Calculated properties

Ag2BaO2 (space group I41/amd), V_Ag, equilibrated with the crystal's decomposition phases by r²SCAN with HSE06 band edges -> formation energy with Fermi level in mid gap 0.53 eV
Hf(0001) on Si(100) by r²SCAN+rVV10 -> shortest distance across 2.61 Å, interface dipole 0.0300 eV
Ca8Rh2Au3 (space group Cmmm) by r²SCAN -> states at the Fermi level 0.36 per eV per atom
niobium nitride (space group P-6m2), partner: Zn(0001), face: (0 0 1) by PBEsol -> work of adhesion to Zn(0001) by PBEsol 2.23 J/m², wetting ratio with Zn(0001) by PBEsol 2.31, energy of the interface with Zn(0001) by PBEsol 1.67 J/m²
Ag2SiO3 (space group P212121) by Boltzmann equation in r²SCAN -> share of the lattice thermal conductivity that is tunnelling between modes at 300 K by the Boltzmann equation in r2SCAN 29.55 %, ratio of the best direction's lattice thermal conductivity to the worst's at 300 K by the Boltzmann equation in r2SCAN 1.85, lattice thermal conductivity in r2SCAN at 300 K in the worst direction 1.07 W/(m K), mean width of the phonons, as a share of their frequency, at 300 K by the Boltzmann equation in r2SCAN 4.36 %, mean lattice thermal conductivity at 300 K by the Boltzmann equation in r2SCAN 1.48 W/(m K)
BaGeB2S6 (space group P1) by r²SCAN (remark: signs depend on the cell's orientation) -> ions' part of the Pockels coefficient (r22) -0.27 pm/V, ions' part of the Pockels coefficient (r31) 0.40 pm/V, ions' part of the Pockels coefficient (r53) 0.23 pm/V, ions' part of the Pockels coefficient (r11) -0.37 pm/V, ions' part of the Pockels coefficient (r12) 0.32 pm/V, ions' part of the Pockels coefficient (r61) 0.25 pm/V
huntite-type gadolinium aluminum borate, at a temperature of 300 K by r²SCAN -> lattice thermal conductivity 10 W/(m K), isotopically pure lattice thermal conductivity 11 W/(m K), lattice thermal conductivity in 100 nm grains 7.8 W/(m K), lattice thermal diffusivity 3.9 mm²/s, isochoric heat capacity 2.68 MJ/(m³ K), heat capacity weighted anharmonic linewidth percent of frequency 1.0
(11-1)-oriented potassium selenate tellurate surface (space group C2/c), top layer KO (out of KO2), then O (out of OSe), Se (out of OSe), O, H, O (out of KO2) and 2 H, from the bulk band edges by r²SCAN -> surface electron affinity 2.9 eV
SrSnO3(010) on tetragonal HfO2(001) by r²SCAN+rVV10 -> work of separation 1.65 J/m², shortest distance across 1.97 Å, interface dipole -0.765 eV
Nb5TiSb2 (space group P-4m2) by r²SCAN -> electrons per atom (filled shells, Ti 3d) 2.9, band centre from the Fermi level (filled shells, Ti 3d) -1.30 eV, electrons per atom (filled shells, Nb 4d) 4.4, band centre from the Fermi level (filled shells, Nb 4d) -1.84 eV, electrons per atom (filled shells, Sb 5s) 1.4, band centre from the Fermi level (filled shells, Sb 5s) -10.55 eV
IrNiCs2O6 (space group P-3m1) by r²SCAN+U -> quadrupole coupling size (Ni) 11.9 MHz, highest NQR line (Ni) 5.95 MHz, field gradient Vzz (O) -9.93 ×10²¹ V/m², field gradient's asymmetry (O) 0.59, quadrupole coupling size (O) 6.14 MHz, highest NQR line (O) 1.74 MHz
Rh2YbGe2 (space group I4/mmm) by r²SCAN -> electrons per atom (filled shells, Ge 4s) 1.3, band centre from the Fermi level (filled shells, Ge 4s) -9.61 eV, electrons per atom (filled shells, Ge 4p) 2.7, band centre from the Fermi level (filled shells, Ge 4p) -3.90 eV